Calculated properties

Q: What does r2SCAN+rVV10 with HSE06 band edges give for a bilayer with MoSi2N4 on top of W0.25Mo0.75Te2 (remark: this method failed a lab check: barrier for holes)?
A: The hole barrier from the lower sheet into the upper is 1.040 eV.

Task: estimate the r²SCAN result for SnV4O12 (space group C2).
Answer: electron mass (at 31° from a) 4.1 m_e, electron mass (along b) 10 m_e and electron mass (at 31° from the normal to the ab plane) 11 m_e

Q: What does PBEsol give for CsScTe2 (space group Ama2) (lattice parameters set to CsAlTe2 values)?
A: The elastic Debye temperature is 94.27 K.

Q: What does r2SCAN+U give for YCrIrO6 (space group P-31c)?
A: The mean electron mass is 8.00 electron masses.

Task: estimate the r²SCAN result for Mg6MnN5 (space group P63/mcm).
Answer: Curie Weiss temperature -26 K

Task: estimate the r2SCAN+U shifted to the HSE06 gap result for La2NiCoO6 (space group P21/c).
Answer: calculated onset above band gap 0.72 eV, onset of direct absorption at 10 per μm 1.99 eV, direct absorption at 589 nm 71 per μm and efficiency of an ideal solar cell 0.5 μm thick by direct absorption 13.4 %

Task: estimate the LDA result for RuSF (space group P3m1).
Answer: net moment 0.12 μB per atom

Q: What does r2SCAN+rVV10 with HSE06 band edges give for P3121 Te(10-10) on P-3m1 CaMg2Sb2(10-11)?
A: The valence offset (film less substrate) is -0.33 eV and the conduction offset (film less substrate) is -1.09 eV.

Q: What does r²SCAN give for PdPt5Ga2 (space group Pbam)?
A: The mean Bader charge (Pd) is -0.08 e, the mean Bader charge (Pt) is -0.37 e and the mean Bader charge (Ga) is 0.95 e.

Q: What does r2SCAN+rVV10 give for C14H12N4O3 (space group P-1)?
A: The energy above hull is 244 meV/atom, the cohesive energy is 5.13 eV/atom and the density is 1.57 g/cm³.

Q: What does r²SCAN give for Ba2PdCuAl4 (space group Amm2)?
A: The width of hyperbolic range is 0.00 eV and the mean interband ε2 from 800 to 2500 nm is 29.

Q: What does HSE06 give for hydrogen at an interstitial site in a-Al3NO3 (remark: this method failed its lab check in oxides; a learned potential made the glass)?
A: The standard deviation over sites of the transition level above valence band (+1/-1) is 0.46 eV.

Q: What does SevenNet-0 (machine-learned potential) give for Ga4Al3P3Sb4 (space group R3m)?
A: The elastic constant C44 is 12.21 GPa, the Poisson's ratio (Hill average) is 0.342, the Vickers hardness (empirical estimate) is 2.540 GPa, the longitudinal speed of sound in a polycrystal is 4.018 km/s, the transverse speed of sound in a polycrystal is 1.972 km/s and the elastic Debye temperature is 223.2 K.

Task: estimate the r²SCAN result for PtSi on Si(001), with P segregation.
Answer: interface energy 0.60 J/m²

Task: estimate the r²SCAN result for Na2Ta3N4 (space group P63/mmc).
Answer: calculated band gap 0.00 eV

Q: What does r²SCAN give for CePuO4 (space group R-3m)?
A: The site moments (Ce) is 0.07 μB and the site moments (Pu) is 3.62 μB.